LiBaSeF in P4/nmm was studied in HSE06, where its volume of the conventional unit cell (Z = 2) equals 172.6 Å³ and its volume per atom equals 21.57 Å³.
Sn6S5Se in P-3m1 was studied in HSE06, where its volume of the conventional unit cell (12 atoms) equals 298.6 Å³.
Sn2RuSe6 in P3m1 was studied in r²SCAN+rVV10, where its volume of the conventional unit cell (Z = 3) equals 651.8 Å³ and its volume per atom equals 24.14 Å³.
Within HSEsol, Cs2Te2S in Pnma is found to have a volume of the conventional unit cell (20 atoms) of 775.8 Å³ and a volume per atom of 38.79 Å³.